Simulation summary

Task: estimate the DFT (LDA) result for the orthorhombic ordered Sc0.75In0.25N(100) surface (Pmmn) (film 8.0 angstroms in thickness).
Answer: theoretical band gap 0.0 eV

Task: estimate the DFT-r2SCAN result for Hf2TiRh3 (P-3m1).
Answer: theoretical band gap 0.0 eV

Q: What does LAK give for SnClI (Pnma) (-0.5% uniaxial strain along [010])?
A: The theoretical band gap is 2.9 eV.

Q: What does DFT-r2SCAN give for monoclinic Y2TeSeF2 (C2/m) ((010)-plane biaxial strain: -0.5%)?
A: The theoretical band gap is 1.3 eV.